Simulation summary

Calculations on InNp2Pd2 (100) (P4/mbm) (3.8 Å thin film) with GGA-PBEsol (remark: not the ground state; doubtful) yield a D(E) averaged from about 0.2 eV below to about 0.2 eV above EF of 3.372 states/eV per atom.
With WC, we obtain for ZrTiIr6 (P4/mmm) a D(E) averaged from about 0.2 eV below to about 0.2 eV above EF of 0.726 states/eV per atom.
Calculations on Cu3S4Zr (P-43m) with SOGGA (remark: doubtful: the average over energy may be far from the value at the Fermi level itself, and can even change the other way) yield a D(E) averaged from about 0.2 eV below to about 0.2 eV above EF of 0.956 states/eV per atom.
With r2SCAN meta-GGA, we obtain for C4Hf2VW (C2/m) (constrained to the Hf2NbWC4 lattice) a D(E) averaged from about 0.2 eV below to about 0.2 eV above EF of 0.376 states/eV per atom.
With DFT-LDA, we obtain for Co4Ni2TaTi (Pmm2) a D(E) averaged from about 0.2 eV below to about 0.2 eV above EF of 1.030 states/eV per atom and a maximum spin magnetic moment on a single atom of 0.000 μB.
With HSE06 hybrid DFT, we obtain for NiRhY (P-6m2) (constrained to the YNiCu lattice) a D(E) averaged from about 0.2 eV below to about 0.2 eV above EF of 0.123 states/eV per atom and a maximum spin magnetic moment on a single atom of 0.076 μB.
With PBEsol+SOC, we obtain for Fe2H2OS2Sr2 (I4/mmm) (constrained to the Sr2Fe2OS2F2 lattice) a D(E) averaged from about 0.2 eV below to about 0.2 eV above EF of 0.466 states/eV per atom, a maximum spin magnetic moment on a single atom of 3.380 μB and a largest absolute orbital contribution to an atom's magnetic moment of 0.054 μB.
With DFT-LDA, we obtain for LaP2Sc (R-3m) a D(E) averaged from about 0.2 eV below to about 0.2 eV above EF of 0.142 states/eV per atom.
Calculations on TaPt2 (Cmcm) (+4.5% shear strain between [001] and [100]) with r2SCAN meta-GGA yield a D(E) averaged from about 0.2 eV below to about 0.2 eV above EF of 0.357 states/eV per atom, a strain energy Es of 9.952 meV per atom and a stress in shear of 4.471 GPa.
Calculations on HgPb4Te5 (I4/mmm) (under biaxial strain of -2% in the (001) plane) with r2SCAN meta-GGA yield a D(E) averaged from about 0.2 eV below to about 0.2 eV above EF of 0.280 states/eV per atom, a strain energy Es of 9.409 meV per atom and a mean biaxial stress (tension positive) of -1.929 GPa.
Calculations on GeSiTa2Ti2 (P4mm) with HSE06 hybrid DFT yield a D(E) averaged from about 0.2 eV below to about 0.2 eV above EF of 0.372 states/eV per atom.
Calculations on Rb2NaMgF6 (Fm-3m) with GGA-PBEsol (remark: doubtful: the average over energy may be far from the value at the Fermi level itself, and can even change the other way) yield a D(E) averaged from about 0.2 eV below to about 0.2 eV above EF of 1.617 states/eV per atom.
Calculations on BiCaSSe (R3m) with mBEEF yield a D(E) averaged from about 0.2 eV below to about 0.2 eV above EF of 0.601 states/eV per atom and a mean Fermi speed of 3.793 10⁵ m/s.
Calculations on AsCaHMn (P4/nmm) (under 10 GPa pressure) with DFT-LDA yield a D(E) averaged from about 0.2 eV below to about 0.2 eV above EF of 0.357 states/eV per atom, a spin polarisation near the Fermi level of -17.46 %, a maximum spin magnetic moment on a single atom of 1.540 μB, a MAE (positive for easy axis) of 0.072 meV per atom, a magnetocrystalline anisotropy energy density (positive for an easy axis) of 0.884 MJ/m³ and a M_orb for the most magnetic atomic species of 0.041 μB.
Calculations on GaLaSi (C2/m) with SG4 yield a D(E) averaged from about 0.2 eV below to about 0.2 eV above EF of 0.501 states/eV per atom.
Calculations on Nb4VC2N3 (P-6m2) with HSEsol yield a D(E) averaged from about 0.2 eV below to about 0.2 eV above EF of 0.351 states/eV per atom.
Calculations on AgAu4Bi (C2/m) with GGA-PBEsol yield a D(E) averaged from about 0.2 eV below to about 0.2 eV above EF of 0.282 states/eV per atom.
Calculations on C2SSeV4 (P-6m2) (constrained to the Ti4C2SSe lattice) with HSE06 hybrid DFT yield a D(E) averaged from about 0.2 eV below to about 0.2 eV above EF of 0.263 states/eV per atom.
With GGA-PBEsol, we obtain for CeGaO3 (Pm-3m) a D(E) averaged from about 0.2 eV below to about 0.2 eV above EF of 1.794 states/eV per atom, a spin polarisation near the Fermi level of 100 % and a maximum spin magnetic moment on a single atom of 0.977 μB.
With r2SCAN meta-GGA, we obtain for MnNi6Rh2 (C2/m) a D(E) averaged from about 0.2 eV below to about 0.2 eV above EF of 0.980 states/eV per atom, a spin polarisation near the Fermi level of -48.62 % and a maximum spin magnetic moment on a single atom of 3.638 μB.
Calculations on CHfRu3 (Pm-3m) (+1.6% biaxial (110) strain at constant perpendicular cell length) with r2SCAN meta-GGA yield a D(E) averaged from about 0.2 eV below to about 0.2 eV above EF of 0.285 states/eV per atom, a strain energy Es of 13.82 meV per atom and a mean biaxial stress (tension positive) of 10.05 GPa.
Calculations on NW (Pnma) with HSE06 hybrid DFT yield a D(E) averaged from about 0.2 eV below to about 0.2 eV above EF of 0.280 states/eV per atom.
With DFT-LDA, we obtain for ScYZn2 (P4/mmm) a D(E) averaged from about 0.2 eV below to about 0.2 eV above EF of 1.062 states/eV per atom and a mean Fermi speed of 2.328 10⁵ m/s.
With GGA-PBEsol, we obtain for Co4Ga2ScTa (P-6m2) a D(E) averaged from about 0.2 eV below to about 0.2 eV above EF of 0.986 states/eV per atom, a spin polarisation near the Fermi level of -17.56 % and a maximum spin magnetic moment on a single atom of 0.323 μB.